Computed values

[r²SCAN+rVV10] Ta2SiTe2 (space group R3m): cell volume V (hexagonal axes, Z = 3) = 335.2 Å³